Calculated properties

Compound & Symmetry & Functional & Result \\
\hline
SnGa$_{3}$Al$_{2}$Ag$_{2}$Ba$_{2}$ & #5 & GGA-PBEsol & unit cell volume (Z = 2) 463.6 Å³ \\
BiCu$_{2}$SbS$_{2}$Cl$_{4}$ & #38 & rev-vdW-DF2 & volume of the conventional unit cell 429.4 Å³; number of atoms in the cell 20 \\
BaNa$_{2}$SiSe$_{4}$ & #121 & PBEsol+D3 & unit cell volume (Z = 2) 425.2 Å³; volume per atom 26.58 Å³ \\
Mn6NiAl & Pm-3 & PET-OMat-S (machine-learned potential) & conventional cell volume (8 atoms) 89.69 Å³; volume per atom 11.21 Å³ \\
Pb$_{2}$MgS$_{2}$Se & #156 & GGA-PBEsol & unit cell volume (Z = 1) 143.3 Å³; volume per atom 23.88 Å³ \\
NaSb & P4/mmm & PET-OMat-S (machine-learned potential) & conventional cell volume (2 atoms) 52.66 Å³ \\
Sc2Zr3N6 & C2/m & r2SCAN meta-GGA & unit cell volume (Z = 2) 281.6 Å³ \\
Na4SrSI4 & I4/mmm & r2SCAN meta-GGA & unit cell volume 639.2 Å³; number of atoms in the cell 20; volume per atom 31.96 Å³ \\